{"compound": "non-crystalline TiO2-doped SiO2 (11 mol% TiO2)", "method": "r2SCAN+rVV10", "remark": "a learned potential made the glass", "vibrational specific heat (harmonic, T = 100 K) [J/g·K]": 0.261, "vibrational specific heat (harmonic, T = 150 K) [J/g·K]": 0.407, "vibrational specific heat (harmonic, T = 200 K) [J/g·K]": 0.530, "vibrational specific heat (harmonic, T = 250 K) [J/g·K]": 0.635, "vibrational specific heat (harmonic, T = 300 K) [J/g·K]": 0.722, "vibrational specific heat (harmonic, T = 400 K) [J/g·K]": 0.856}
{"compound": "ReO3-type scandium trifluoride", "method": "GGA-PBEsol", "G_iso [GPa]": 42.9, "polycrystalline Young's modulus E [GPa]": 112, "Poisson's ratio (polycrystalline average)": 0.307, "stiffness matrix element C11 [GPa]": 253, "stiffness matrix element C12 [GPa]": 18.3, "stiffness matrix element C13 [GPa]": 18.3}
{"compound": "Au4H4SeS3", "space_group": "Cm", "method": "HSE06+D3(BJ)", "E_f [eV atom⁻¹]": -0.1}
{"compound": "Pm-3n V3Sn(100) on Pm-3m CsPbCl3(100)", "method": "r2SCAN+rVV10 with HSE06 band edges", "remark": "this method failed a lab check: a barrier's change between two metals on one substrate", "p-type SBH [eV]": 0.37}
{"compound": "CaZnSi2N4", "space_group": "I-4", "method": "r²SCAN", "energy above hull (E_hull) [meV atom⁻¹]": 89, "cohesive energy per atom [eV atom⁻¹]": 5.12, "mass density [g/cm³]": 4.03}
{"compound": "WMoSe4", "space_group": "P-3m1", "system": "(0001) facet, outermost layer Se, subsurface Mo, Se, Se and W", "method": "r2SCAN+rVV10", "work of cleavage [meV Å⁻²]": 24.8, "direction-averaged surface stress (tensile positive) [N/m]": 0.0}
{"compound": "Ba4WN4Cl2", "space_group": "P21/m", "method": "r2SCAN+rVV10", "volume [A^3/atom]": 25}
{"compound": "MnNiGe", "space_group": "P63/mmc", "method": "GGA-PBEsol", "N(E) within ~0.2 eV of EF [states/eV per atom]": 0.671, "spin polarisation in the vicinity of the Fermi level [%]": -13.20, "maximum local spin moment [Bohr magnetons]": 2.585, "magnetocrystalline anisotropy energy (MAE, easy axis positive) [meV atom⁻¹]": 0.018, "MAE density (easy axis if positive) [MJ/m³]": 0.236, "orbital moment of the most magnetic element [Bohr magnetons]": 0.012}
{"compound": "Hf2VNbN4", "space_group": "P3m1", "method": "GGA-PBEsol", "E_f [eV atom⁻¹]": -1.5}
{"compound": "Rb2PtSe2", "space_group": "Immm", "method": "r2SCAN+rVV10 and r2SCAN", "Froehlich coupling parameter of the electron polaron": 1.92, "polaron binding energy for electrons [meV]": 29, "electron-polaron mass m_pol [m0]": 0.95, "Fröhlich electron-phonon coupling parameter for holes": 2.68, "binding energy E_pol of a hole polaron [meV]": 41, "polaron-renormalized hole effective mass [m0]": 2.6}
{"compound": "Ag15Co15Pt2InSbO38", "space_group": "P3", "method": "r2SCAN+U+rVV10", "interlayer sliding barrier [meV Å⁻²]": 3.02}
{"compound": "GaBiS", "space_group": "R-3m", "method": "rev-vdW-DF2", "E_f [eV atom⁻¹]": -0.3}